Calculated properties

Zr₄S₅Se₃ (Pm, no. 6) by GFN1-xTB (tight binding) (remark: doubtful: it relaxed to a cell whose proportions differ from the given one's by over 8%) → volume of the unit cell 273.9 Å³, number of formula units Z 1
Hf3CN2 (P-3m1) by SCAN → cell volume V (Z = 1) 70.08 Å³
ordered Sc₀.₂₅Al₀.₇₅N (P3m1, no. 156) by LDA → unit cell volume (8 atoms) 88.76 Å³
Sc₂Ni₃Ge₄ (Cmce, no. 64) by r2SCAN → volume of the conventional unit cell 528.1 Å³, number of atoms in the cell 36, volume per atom 14.67 Å³
BiAuS₂ (P3₁21, no. 152) by r2SCAN+rVV10 → conventional cell volume (12 atoms) 292.7 Å³
KNb₃O₈ (Cmcm, no. 63) by PBE+D3 → cell volume (48 atoms) 728.2 Å³
PrSn (Pm3̄m, no. 221) by PBE → unit cell volume 60.50 Å³, number of formula units Z 1
Pt₃Ir₂Co (Cmmm, no. 65) by PBEsol → unit cell volume 337.1 Å³, number of atoms in the cell 24, volume per atom 14.05 Å³
CuMg₂InSe₄ (I4̄, no. 82) by r2SCANh → cell volume V 405.8 Å³, number of formula units Z 2
Ba₂AuO₂Br (R3̄m, no. 166) by r2SCAN → cell volume V (hexagonal axes) 487.9 Å³, number of formula units Z 3, volume per atom 27.11 Å³
W₂Co (Fmmm, no. 69) by r2SCAN → cell volume 167.6 Å³, number of atoms in the cell 12
Ta₃Nb₃As₅P (Cm, no. 8) by r2SCAN → cell volume 413.0 Å³, number of atoms in the cell 24